Simulation summary

Task: estimate the r²SCAN result for hexagonal triuranium octaoxide.
Answer: net magnetization 0.00 μB per atom

Task: estimate the r²SCAN+U result for YbCrF5 (C2/c).
Answer: maximum spin moment within an atomic sphere 2.75 Bohr magnetons and energy by which the best altermagnetic configuration is favored over the best non-altermagnetic one -122 meV per magnetic atom